At the r2SCAN+U, with HSE06's ε∞ level, Mg4VO5 (I4/m, no. 87) shows a highest Γ-point phonon frequency including LO–TO splitting of 705 cm⁻¹ and a maximum refractive index n over all polarization directions of 1.85.